Simulation summary

Q: What does r2SCAN meta-GGA give for Al6NbTi5 (Immm, no. 71)?
A: The principal EFG component V_zz at the Nb site is 2.53 ×10²¹ V/m², the EFG asymmetry parameter η at the Nb site is 0.17, the modulus of the niobium nuclear quadrupole coupling e²Qq/h is 19.6 MHz and the highest-frequency Nb NQR line is 3.25 MHz.

Task: estimate the r2SCAN meta-GGA result for Mn2Ag2GeS6 (C2/m, no. 12).
Answer: principal EFG component V_zz at the Ge site 5.50 ×10²¹ V/m², EFG asymmetry parameter η at the Ge site 0.08, modulus of the germanium nuclear quadrupole coupling e²Qq/h 26.1 MHz and highest-frequency Ge NQR line 4.34 MHz